Computed values

orthorhombic Pd1 Te4 (Pmna) by rev-vdW-DF2 -> conventional cell volume (Z = 2) 280.8 Å³
trigonal Mo1 Se1 Te1 (P-3m1) by rev-vdW-DF2 -> cell volume V 140.8 Å³, number of formula units Z 2, volume per atom 23.47 Å³
tetragonal rubidium hexaiodopalladate (I4/m) by HSE06 -> unit-cell volume 748.2 Å³, number of formula units Z 2
B-tantala by PET-OMAD-S (machine-learned potential) -> volume of the unit cell (28 atoms) 334.9 Å³
monoclinic Ca4 S5 Sr1 (C2/m) by r2SCAN -> conventional cell volume 479.8 Å³, number of formula units Z 2
rhombohedral Br1 La1 Se1 (R-3m) by r²SCAN+rVV10 -> cell volume V (hexagonal axes) 556.7 Å³, number of formula units Z 6, volume per atom 30.93 Å³
rhombohedral lanthanum orthoferrite (R-3c) by PBEsol -> unit cell volume (hexagonal axes) 335.7 Å³, number of atoms in the cell 30
wolframite nickel(II) tungstate by r2SCAN -> unit cell volume (Z = 2) 127.2 Å³, volume per atom 10.60 Å³
tetragonal Au1 C2 Cs1 (P4/mmm) by r²SCAN+rVV10 -> volume of the unit cell (Z = 1) 115.3 Å³, volume per atom 28.82 Å³
tetragonal Bi1 Hf2 K1 O6 (P4/mmm) by PBEsol -> unit cell volume (10 atoms) 137.5 Å³
tetragonal Dy1 Ni4 Si4 Y1 (P4/mmm) by PBE -> unit cell volume 149.3 Å³, number of formula units Z 1
gamma′-NbCo3 by PET-OMat-S (machine-learned potential) -> cell volume 48.41 Å³, number of formula units Z 1
orthorhombic Co1 In1 Ni1 Zr2 (Cmmm) by PBEsol -> volume of the unit cell (20 atoms) 331.4 Å³
Na2AgAuTe2 (Amm2) by PBEsol -> unit cell volume (48 atoms) 1242 Å³, volume per atom 25.88 Å³
cubic Cd1 O8 Sc4 Zn1 (F-43m) by MACE-MPA-0 (machine-learned potential) -> conventional cell volume (56 atoms) 715.2 Å³, volume per atom 12.77 Å³
AlAsO4 (I-4) by r²SCAN+rVV10 -> cell volume V 188.9 Å³, number of formula units Z 2, volume per atom 15.74 Å³